Compound	Symmetry	System	Method	Remark	Lattice thermal conductivity in its best direction at 600 K by the Boltzmann equation in r2SCAN+U [W/(m K)]	Mean lattice thermal conductivity with one isotope of each element at 600 K by the Boltzmann equation in r2SCAN+U [W/(m K)]	Lattice thermal conductivity along a at 600 K by the Boltzmann equation in r2SCAN+U [W/(m K)]	Lattice thermal conductivity along b at 600 K by the Boltzmann equation in r2SCAN+U [W/(m K)]	Lattice thermal conductivity along c at 600 K by the Boltzmann equation in r2SCAN+U [W/(m K)]
Ni2GeO4	Fd-3m	temperature: 600	r²SCAN+U	without scattering by spins	16.27	16.51	16.27	16.27	16.27